First-principles data

Task: estimate the r2SCAN result for zirconium disilicide (Fddd).
Answer: colour parameter L* 78, CIELAB a* (+ red, − green) 0.00, b* 2 and chroma C* 2

Task: estimate the r2SCAN+rVV10 result for La2SnSb4 (P-4m2).
Answer: NN Sn–Sb separation 3.02 Å, nearest-neighbour spacing d(Sb–Sb) 3.10 Å and NN La–Sb separation 3.31 Å

Q: What does r2SCAN with spin–orbit coupling give for mobile electrons in LuGaO3 (P63cm)?
A: The (PF/τ)_max (300 K) is 2.4 ×10¹⁰ W/(m K² s), the (PF/τ)_max (600 K) is 7.0 ×10¹⁰ W/(m K² s) and the (PF/τ)_max (900 K) is 13 ×10¹⁰ W/(m K² s).

Q: What does PBEsol give for Ca2Rh3Ni (R-3m) (-1% uniaxial strain along [1-100])?
A: The lowest optical phonon frequency at Γ (imaginary shown as negative) is 101.4 cm-1.

Task: estimate the r2SCAN+U result for Mg3Fe3(PO4)4 (P1).
Answer: NN P–O separation 1.53 Å, NN Mg–O separation 1.97 Å and NN Fe–O separation 1.99 Å

Q: What does r2SCAN give for Y2OSe2 (Ibam)?
A: The band gap pressure coefficient is -35.8 meV/GPa, the theoretical band gap volume deformation potential is 3.03 eV, the theoretical change in the smallest direct energy gap per unit volumetric strain is 2.83 eV and the bulk modulus under hydrostatic loading is 84.7 GPa.

Q: What does r2SCAN+U give for MgTiSn(PO4)3 (R3c)?
A: The band gap pressure coefficient is 28.9 meV/GPa, the theoretical band gap volume deformation potential is -3.71 eV, the theoretical change in the smallest direct energy gap per unit volumetric strain is -3.72 eV, the volume scaling exponent of the magnetic moment is 0.06 and the bulk modulus under hydrostatic loading is 128 GPa.

Task: estimate the r2SCAN with the coupling to phonons result for V4SiC3 (P63/mmc).
Answer: Sommerfeld coefficient γ (r2SCAN, SOC-corrected where applicable) 24.57 mJ/(mol K²)

Task: estimate the r2SCAN result for VFeCo2 (R-3m).
Answer: enthalpy of formation 0.0 eV atom⁻¹

Task: estimate the r2SCAN+rVV10 with HSE06 band edges result for Fd-3m NdMg2(111) on P42/nmc HfO2(101) (remark: this method failed a lab check: a barrier's change between two metals on one substrate; 4f levels left out).
Answer: Schottky barrier to the conduction band 1.66 eV and Schottky barrier to the valence band 4.65 eV

Q: What does r2SCAN+U+rVV10 give for VBrCl2 (P-1)?
A: The number of electrons in occupied 3d states per V atom is 3.4, the barycentre of the filled part of the V 3d band referenced to the valence band edge Ev is -1.85 eV, the number of electrons in occupied 4p states per Br atom is 5.3, the barycentre of the filled part of the Br 4p band referenced to the valence band edge Ev is -1.86 eV, the number of electrons in occupied 3p states per Cl atom is 5.4 and the barycentre of the filled part of the Cl 3p band referenced to the valence band edge Ev is -2.68 eV.

Q: What does PBEsol give for Nb3VO10 (Pm)?
A: The reciprocal of the direction-averaged inverse hole effective mass is 2.142 mₑ.

Task: estimate the r2SCAN+rVV10 shifted to the HSE06 gap result for ordered CaAs0.5P0.5 (P-6m2).
Answer: refractive index in the long-wavelength limit 2.92, ion-clamped dielectric constant 8.56, index of refraction at 589 nm 3.68, long-wavelength refractive-index anisotropy 1.073, birefringence value (Δn) at λ = 589 nm 2.210 and optical absorption edge at 1 μm⁻¹ (direct transitions only) 2.17 eV

Task: estimate the HSE06 result for F on O's site next to a vacancy of Si in Si2N2O (Cmc21) (remark: F_O–v_Si(-3) may not be converged; the host may rearrange around v_Si(-2); v_Si can rearrange into a lower defect).
Answer: complex binding energy ((F_O–Va_Si)^{3-} formed from F_O^{-} + Va_Si^{2-}, positive if bound) 5.04 eV

Q: What does r2SCAN give for Sc2AuAs (Cmcm)?
A: The atomic volume is 21 A^3/atom.

Task: estimate the r2SCAN result for Ti5Rh6Ge (P2/m).
Answer: shear modulus 80.4 GPa, Young's modulus E 214 GPa, Poisson's ratio (μ) 0.33, ρ 8.86 g/cm3, bulk modulus under hydrostatic loading 208 GPa and universal anisotropy factor AU 0.31

Task: estimate the r2SCAN result for Cr7Mn (R-3m).
Answer: shear modulus 108 GPa, Young's modulus E 225 GPa, Poisson's ratio (μ) 0.04, ρ 6.59 g/cm3, bulk modulus under hydrostatic loading 81.0 GPa and universal anisotropy factor AU 0.01

Task: estimate the r2SCAN result for BaMn2N3 (Cmcm).
Answer: net magnetization 0.1 μ_B/atom

Task: estimate the r2SCAN result for Y2NiPtAl4 (Amm2).
Answer: density of electronic states at εF 0.35 per eV per atom

Q: What does r2SCAN give for recoil-free γ-ray resonance absorption by gold-197 in Pd2AuIn (Fm-3m)?
A: The electric quadrupole splitting at the gold nucleus is 0.00 mm/s.

Task: estimate the r2SCAN result for Co8RuIr (P3m1).
Answer: DOS within ~0.2 eV of EF 0.864 states/eV per atom, spin polarization around the Fermi energy -38.30 % and maximum local spin moment 1.933 μ_B

Task: estimate the r2SCAN result for amorphous Si36N34H30 at 2.530 g/cm³ (remark: a learned potential made the glass).
Answer: dielectric constant κ (static) 7.805

Q: What does r2SCAN give for Ta4Ni4Ir5 (I4/m)?
A: The main component Vzz of the EFG tensor at Ta is -13.9 ×10²¹ V/m², the ηQ(Ta) is 0.58, the unsigned quadrupole coupling constant (QCC) of Ta is 1069 MHz, the Ta NQR frequency ν_NQR (highest line) is 221 MHz, the main component Vzz of the EFG tensor at Ni is -2.03 ×10²¹ V/m² and the ηQ(Ni) is 0.03.

Task: estimate the r2SCAN result for NaYAs2O7 (C2) (+2% [100] uniaxial strain).
Answer: atomic volume 15 A^3/atom